r²SCAN with spin–orbit coupling predicts that holes in tetragonal As$_{2}$O$_{5}$ (remark: The holes are so heavy that they may hop rather than move in bands, which the calculation assumes) has a Seebeck coefficient at 600 K (doping 1e+18 per cm³) of 763 μV/K, a Seebeck coefficient at 600 K (doping 1e+19 per cm³) of 565 μV/K, a Seebeck coefficient at 600 K (doping 1e+20 per cm³) of 368 μV/K and a Seebeck coefficient at 600 K (doping 1e+21 per cm³) of 177 μV/K.
HSE06 with spin–orbit coupling predicts that electrons in PNF$_{2}$ in Cmc2$_{1}$ has a Seebeck coefficient at 600 K (doping 1e+18 per cm³) of -557 μV/K, a Seebeck coefficient at 600 K (doping 1e+19 per cm³) of -363 μV/K, a Seebeck coefficient at 600 K (doping 1e+20 per cm³) of -206 μV/K and a Seebeck coefficient at 600 K (doping 1e+21 per cm³) of -131 μV/K.
r²SCAN with spin–orbit coupling gives electrons in Sc$_{4}$In$_{2}$O$_{9}$ in P$\bar{3}$c1 a Seebeck coefficient at 600 K (doping 1e+18 per cm³) of -510 μV/K, a Seebeck coefficient at 600 K (doping 1e+19 per cm³) of -316 μV/K and a Seebeck coefficient at 600 K (doping 1e+20 per cm³) of -149 μV/K.
r²SCAN with spin–orbit coupling gives electrons in TiAl3-type TaGa$_{3}$ (remark: The undoped crystal's own electrons and holes change the coefficient by 10 μV/K or more up to 10²¹ per cm³ at 300 K, up to 10²¹ at 600 K and up to 10²¹ at 900 K, and the second set's often at heavier doping and lower temperature too. Those values hang on the overlap, and on giving electrons and holes the same relaxation time. HSE06 gives these bands no gap) a Seebeck coefficient at 600 K (doping 1e+18 per cm³) of -24 μV/K, a Seebeck coefficient at 600 K (doping 1e+19 per cm³) of -25 μV/K, a Seebeck coefficient at 600 K (doping 1e+20 per cm³) of -28 μV/K and a Seebeck coefficient at 600 K (doping 1e+21 per cm³) of -49 μV/K.